Calculated properties

Compound, Space group, Method, Remark, Result
Ba2AgGa, "R3m, #160", r2SCAN+rVV10, -, magnetic moment 0.17 μB per formula unit
BaCaAs, I4/mmm, DFT-PBEsol, -, total spin moment per formula unit 0.00 μB
LuBiCd2O6, "R-3, #148", r2SCAN+rVV10, -, net magnetic moment 0.00 μB/formula unit
SrBeSi, "P-6m2, #187", DFT (r2SCAN), -, magnetic moment 0.00 μB per formula unit
NiIrP, F-43m, DFT (r2SCAN), -, net magnetic moment 0.00 μB per formula unit
H4MnO2Cl2, "C2/m, #12", AM05, other calculations of this phase find no net moment, net moment 5.00 μB/formula unit
NiPd5, "P4/nmm, #129", DFT (r2SCAN), -, net magnetic moment 2.68 μB per formula unit
TiHf2NbO8, "C222, #21", r2SCAN+D3(BJ), another spin order may be lower, magnetic moment 1.00 μB/formula unit